Formula & Method & Valence band lineup (film measured from the substrate) [eV] & Conduction band lineup (film measured from the substrate) [eV] & experiment \\
\hline
Fd$\bar{3}$m Si(111)/F$\bar{4}$3m GaN(111)A heterojunction, fit 2 & r2SCAN+rVV10 with HSE06 band edges & 1.21 & -0.678 & the interface of GaN with Si: valence band offset 1.8 eV (in size), conduction band offset 0.5 eV (in size) \\